compound & symmetry & case & method & isomer shift against NpAl2 (Np) [mm/s] \\
\hline
PuNpK2Se4 & P2/m, no. 10 & Np-237 Moessbauer spectrometry & r2SCAN+rVV10 & 23 \\